Calculated properties

Within PET-OMat-S+D3(BJ) (machine-learned potential), Al$_6$AsN$_5$ (No. 157) is found to have a volume of the conventional unit cell of 142.6 Å³ and a number of formula units Z of 1.